{"compound": "trigonal NiPb₂Rb₃F₉", "space_group": "P3̄m1", "method": "r²SCAN+U", "largest local spin moment inside an integration sphere [μ_B]": 1.74}
{"compound": "orthorhombic AgCaSb", "space_group": "Pnma", "system": "+1.5% biaxial strain in the (001) plane, other dimensions held", "method": "DFT-r2SCAN", "absorption edge at α = 10 μm⁻¹ [eV]": 1.570, "reflectivity R(λ = 589 nm) [%]": 45.19, "index of refraction at 589 nm": 4.569, "589 nm extinction coefficient": 1.526, "index of refraction at 193 nm": 1.322, "193 nm extinction coefficient": 1.713}
{"compound": "monoclinic V₄NiCuO₁₂", "space_group": "C2", "method": "r²SCAN+U", "magnetization M [Bohr magnetons per atom]": 0.2}
{"compound": "orthorhombic BeCdSe₂", "space_group": "Pna2₁", "system": "Al_{Be} center, in the growth that favours it most", "method": "r²SCAN with HSE06 band edges", "ΔHf (EF = E_VBM + Eg/2) [eV]": -0.17}
{"compound": "tetragonal Mn₂HfSi₂", "space_group": "I4/mmm", "method": "DFT-r2SCAN", "Si–Si nearest-neighbor distance [Å]": 2.31, "dNN(Mn–Si) [Å]": 2.34, "dNN(Hf–Si) [Å]": 2.86}
{"compound": "cubic C", "space_group": "Fd3̄m", "system": "Ge_{C}-Cᵢ complex", "method": "DFT-r2SCAN", "remark": "Ge_C–C_i(-2) may not be converged", "binding energy of the complex (isolated defects minus complex) for (Ge_{C}-Cᵢ)²⁻ from Ge_{C}⁰ + Cᵢ²⁻ [eV]": 2.56}
{"compound": "hexagonal Ta₇LaO₁₉", "space_group": "P6̄c2", "system": "free carriers (electrons)", "method": "r²SCAN+SOC", "thermopower S with 1e+18 carriers/cm³ at 900 K [μV/K]": -731, "thermopower S with 1e+19 carriers/cm³ at 900 K [μV/K]": -532, "thermopower S with 1e+20 carriers/cm³ at 900 K [μV/K]": -335, "thermopower S with 1e+21 carriers/cm³ at 900 K [μV/K]": -147}
{"compound": "amorphous Fe₀.₇₉B₀.₁₂Si₀.₀₉", "method": "DFT-r2SCAN", "remark": "a learned potential made the glass", "mass per unit volume [g/cc]": 7.154, "CN_avg": 12.275, "mean bond length ⟨d⟩ [Å]": 2.512, "formation energy per atom [eV per atom]": -0.001}
{"compound": "trigonal InPbKBr₆", "space_group": "P3̄1c", "method": "r²SCAN+rVV10 shifted to the HSE06 gap", "no(589 nm)": 2.00, "refractive index for 589 nm light polarised parallel to the c-axis": 1.95}
{"compound": "orthorhombic MnF₄", "space_group": "Pnma", "method": "r²SCAN+U+rVV10", "energy offset ΔE to the next same-spin valence band [eV]": 0.00}
{"compound": "orthorhombic CuMn₃Ti₄", "space_group": "Pmmm", "method": "DFT-r2SCAN", "hyperbolic bandwidth [eV]": 0.00, "mean ε2 over 800–2500 nm (interband only, no Drude term)": 35}
{"compound": "orthorhombic Au₃PdCa₄", "space_group": "Pmm2", "method": "DFT-r2SCAN", "Fermi-level DOS including spin-orbit effects [per eV per atom]": 0.45}
{"compound": "tetragonal Rh₂Mg₂Ge", "space_group": "P4/mbm", "method": "DFT-r2SCAN", "optical absorption per unit volume of a small spherical particle in water between 400 and 700 nm [μm²/μm³]": 20, "optical absorption per unit volume of a small spherical particle in water between 700 and 1350 nm [μm²/μm³]": 6.1}
{"compound": "hexagonal Ce₃NaGeS₇", "space_group": "P6₃", "method": "DFT-r2SCAN", "heat of formation [eV per atom]": -1.8}
{"compound": "orthorhombic AlRu₂P", "space_group": "Cmcm", "method": "DFT-r2SCAN", "magnitude of the Al quadrupole coupling constant [MHz]": 1.49, "Al NQR frequency ν_NQR (highest line) [MHz]": 0.448, "phosphorus electric field gradient (Vzz) [×10²¹ V/m²]": -2.11, "phosphorus electric field gradient (EFG) asymmetry parameter": 0.41}
{"compound": "orthorhombic NiPtRhOs", "space_group": "Pmmm", "system": "+1.2% biaxial strain in the (010) plane", "method": "DFT-HSE06", "calculated E_gap [eV]": 0.0}